Simulation summary

LuPtSn (P6̄2m)
functional: r2SCAN
volume of the unit cell: 187.2 Å³
number of atoms in the cell: 9